Computed values

We ran r2SCAN + spin-orbit coupling on holes in SrMgSi in Pnma (remark: The undoped crystal's own electrons and holes change the coefficient by 10 μV/K or more up to 10¹⁸ per cm³ at 300 K, up to 10¹⁹ at 600 K and up to 10²⁰ at 900 K, and the second set's often at heavier doping and lower temperature too. Those values, of which some even have their sign reversed, hang on the gap, and on giving electrons and holes the same relaxation time. r2SCAN usually makes a gap too narrow. HSE06 gives these bands a gap of 0.35 eV) and found that its maximum power factor divided by relaxation time at 300 K with a Seebeck coefficient magnitude of at least 100 μV/K is 7.0 ×10¹⁰ W/(m K² s).

We ran r2SCAN + spin-orbit coupling on n-type carriers in paracostibite (cobalt sulfoantimonide) (remark: The undoped crystal's own electrons and holes change the coefficient by 10 μV/K or more up to 10¹⁸ per cm³ at 600 K and up to 10²⁰ at 900 K, and the second set's often at heavier doping and lower temperature too. Those values hang on the gap, and on giving electrons and holes the same relaxation time. r2SCAN usually makes a gap too narrow. HSE06 gives these bands a gap of 1.32 eV) and found that its peak relaxation-time-normalized power factor at 300 K is 15 ×10¹⁰ W/(m K² s), its peak relaxation-time-normalized power factor at 600 K is 40 ×10¹⁰ W/(m K² s) and its peak relaxation-time-normalized power factor at 900 K is 56 ×10¹⁰ W/(m K² s).